r2SCAN meta-GGA predicts that CaCo2PdO6 in C2/m has a volume of 12 Å³ per atom.